Simulation summary

SrCu2In5 [C2/m] by HSE06 -> conventional cell volume 372.5 Å³, number of formula units Z 2
AlLi$_2$Ti [No. 225] by r²SCAN -> cell volume V 236.1 Å³, number of atoms in the cell 16
Pd$_3$Si [No. 221] by LDA -> volume of the conventional unit cell (4 atoms) 54.35 Å³
C$_2$SiTi [No. 156] by PBEsol -> cell volume V (12 atoms) 139.0 Å³
Ga4Ge3O12 [C2/m] by HSE06 -> cell volume V 388.4 Å³, number of atoms in the cell 38, volume per atom 10.22 Å³
AuCuNi$_2$Sn$_4$ [No. 164] by r²SCAN -> unit-cell volume 148.9 Å³, number of atoms in the cell 8
gadolinium manganite (GdMnO$_3$) [No. 62] by r²SCAN -> unit cell volume (Z = 4) 231.8 Å³
rock-salt scandium(III) nitride by r²SCAN -> unit cell volume 91.04 Å³, number of atoms in the cell 8
BiCsHSc [No. 156] by r2SCAN+D3(BJ)-ATM -> unit cell volume (4 atoms) 137.0 Å³
CsZnP [P63/mmc] by r²SCAN -> volume of the conventional unit cell (6 atoms) 169.8 Å³, volume per atom 28.30 Å³
Al$_2$CuNi [No. 67] by HSEsol+SOC -> unit cell volume 196.7 Å³, number of atoms in the cell 16
Fe$_4$Ni$_3$Pt$_2$ [No. 44] by PBEsol -> unit cell volume (Z = 2) 215.8 Å³, volume per atom 11.99 Å³